ErZrBi (P4/nmm) | r2SCAN | cell volume (Z = 2) 163.7 Å³
GaAlNAs (P3m1) | SevenNet-l3i5 (machine-learned potential) | cell volume (Z = 2) 134.0 Å³
Cs2LiCr(CN)6 (Fm-3m) | r2SCAN | cell volume 1248 Å³ | number of formula units Z 4
Sr$_7$CuTi$_6$Ir$_2$O$_{24}$ (Cm) | r2SCAN | cell volume (Z = 2) 955.2 Å³
NaO (Pm$\bar{3}$m) | MACE-MPA-0 (machine-learned potential) | cell volume 24.20 Å³ | number of atoms in the cell 2
MgCdSi (P6/mmm) | r2SCAN | cell volume (Z = 2) 115.1 Å³
Bi$_2$O$_3$ (Cm) | r2SCAN+rVV10 | cell volume (Z = 2) 182.7 Å³ | volume per atom 18.27 Å³
VInO$_2$ (R$\bar{3}$m) | rMS-RPBEl (remark: doubtful: the cells may be in different spin or electronic states, so their differences needn't come from the stated change) | cell volume (hexagonal axes, 12 atoms) 162.0 Å³
Ca2AlAsO6 (P21/c) | r2SCAN | cell volume 201.2 Å³ | number of formula units Z 2
SbTeS$_2$ (P1) | rVV10 | cell volume 226.9 Å³ | number of atoms in the cell 8 | volume per atom 28.36 Å³
Li3TeF (Pm-3m) | WC | cell volume (Z = 1) 73.71 Å³
LaCuOS (P4/nmm) | vdW-DF3-opt2 | cell volume (8 atoms) 132.7 Å³
Pd$_3$Au$_3$Ga$_2$ (P$\bar{6}$2m) | r2SCAN | cell volume (Z = 1) 126.6 Å³
Ge$_2$SeTe (Cm) | r2SCAN+rVV10 | cell volume 208.6 Å³ | number of formula units Z 2
SbTe$_5$ (P2/m) | optB86b-vdW | cell volume 191.0 Å³ | number of atoms in the cell 6 | volume per atom 31.84 Å³
Nb$_3$WO$_6$ (R3) | HSE06 | cell volume (hexagonal axes) 333.7 Å³ | number of atoms in the cell 30
CdSnGePAs (P1) | SOGGA | cell volume 116.0 Å³ | number of atoms in the cell 5
SrLa$_3$Mg$_4$ (P4/mmm) | r2SCAN | cell volume (Z = 1) 262.2 Å³ | volume per atom 32.77 Å³
LiH$_2$OI (Cmcm) | PET-OMat-S (machine-learned potential) | cell volume (40 atoms) 623.8 Å³
InCr$_2$Mo$_5$O$_{12}$ (R3) | r2SCAN+U | cell volume (hexagonal axes, Z = 3) 691.2 Å³
farringtonite Mg$_3$(PO$_4$)$_2$ (P2$_1$/c) | optB86b-vdW | cell volume (Z = 2) 320.3 Å³ | volume per atom 12.32 Å³
BaSnCu$_2$P$_2$ (P$\bar{3}$m1) | SevenNet-0 (machine-learned potential) | cell volume 125.1 Å³ | number of formula units Z 1
Cd₃SSeTe (P3m1, trigonal) | Stillinger-Weber (force field) | cell volume (6 atoms) 171.8 Å³
KSbP$_2$ (Fd$\bar{3}$m) | LDA | cell volume 1449 Å³ | number of atoms in the cell 32 | volume per atom 45.27 Å³